DFT results

| Formula | Space group | Functional | Elastic stiffness C46 [GPa] |
|---|---|---|---|
| monoclinic Ag₂CdGeTe₂Se₂ | C2 | r2SCAN+rVV10 | -0.9 |